DFT results

PET-OMat-S (machine-learned potential) run on Ta4CoP (I422) (remark: without LO-TO splitting) finished: highest optical phonon frequency at Γ = 380 1/cm
r2SCAN run on Y3Ga5TiO14 (P321) finished: Pugh's ratio B/G = 3.84, compressional wave velocity = 6.27 km s⁻¹, S-wave velocity VS = 2.76 km s⁻¹, Debye velocity = 3.11 km s⁻¹, TD = 405 K, κL,min = 1.3 W m-1 K-1
r2SCAN run on PaPuGa6 (P-6m2) finished: absolute local spin moment on Pa including SOC = 0.40 μB, absolute local spin moment on Pu including SOC = 4.72 μB, total spin mag. moment incl. SO coupling = 4.62 μB per formula unit
SevenNet-l3i5 (machine-learned potential) run on Hf2TaIr (P4/mmm), (110) surface, 4.6 Å film finished: surface energy γ = 1.39 J/m²
r2SCAN run on Rb2Li3F5 (Ibam) finished: formation energy relative to the convex hull = 64 meV atom⁻¹, crystal binding energy relative to isolated atoms = 4.05 eV atom⁻¹, density ρ = 2.86 g/cm^3
TASK run on BaHf(PO4)2 (C2/m) finished: calculated E_gap = 6.61 eV
r2SCAN run on TaNb2AlB8 (P6/mmm) finished: absorptive part of the interband relative permittivity at 3 eV = 15, absorptive part of the interband relative permittivity at 5 eV = 9.0
r²SCAN+rVV10 run on PtTeSe on MoTe2 finished: interlayer binding energy = 16.71 meV Å⁻², interface spacing = 3.572 angstrom, interfacial dipole = 0.322 eV